Computed values

[DFT (PBEsol)] ZnSnSSe (P4/mmm, no. 123): unit cell volume = 84.01 Å³, number of atoms in the cell = 4, volume per atom = 21.00 Å³
[rev-vdW-DF2] CaSrNBr (P-3m1, no. 164): volume of the conventional unit cell = 177.5 Å³, number of formula units Z = 2, volume per atom = 22.19 Å³
[PET-MAD-S 1.6 (machine-learned potential)] Mg2CdZnO4 (P4/mmm): cell volume V = 84.99 Å³, number of formula units Z = 1
[DFT (r2SCAN)] intermetallic PdAg5 (P2/m, no. 10): unit cell volume = 100.9 Å³, number of atoms in the cell = 6
[rev-vdW-DF2] Ge2BiInTe5 (Cm): conventional cell volume (18 atoms) = 580.6 Å³
[rev-vdW-DF2] TaSi4C4Sn (R3m): volume of the unit cell (hexagonal axes, 30 atoms) = 383.7 Å³
[DFT (r2SCAN)] BaSn2O5 (barium tin oxide) (C2/m, no. 12): unit-cell volume = 1584 Å³, number of formula units Z = 14
[DFT (r2SCAN)] intermetallic LiPt (P-6m2, no. 187): conventional cell volume = 27.22 Å³, number of atoms in the cell = 2
[MACE-MPA-0 (machine-learned potential)] intermetallic FeMnNi (I4mm, no. 107): cell volume (Z = 2) = 68.43 Å³
[hybrid DFT (HSE06)] intermetallic Y2IrPd3 (R-3m, no. 166): unit-cell volume (hexagonal axes) = 330.3 Å³, number of atoms in the cell = 18
[r2SCAN+rVV10] Tl2Ni2Te3 (thallium nickel telluride) (I4/mmm, no. 139): unit cell volume (Z = 2) = 359.8 Å³
[DFT (r2SCAN)] pyrochlore TaKO3: conventional cell volume (Z = 16) = 1184 Å³
[BLYP] SrInAl2As (strontium indium aluminum arsenide) (P3m1, no. 156): unit cell volume (Z = 1) = 141.7 Å³
[DFT (LDA)] LiSbO2 (P3m1, no. 156): unit cell volume = 56.96 Å³, number of formula units Z = 1
[hybrid DFT (HSE06)] ZnLaPO (R-3m, no. 166): volume of the conventional unit cell (hexagonal axes, 24 atoms) = 444.2 Å³
[PET-OMAD-S (machine-learned potential)] Be2SSe (I-42d, no. 122): unit cell volume = 247.5 Å³, number of formula units Z = 4, volume per atom = 15.47 Å³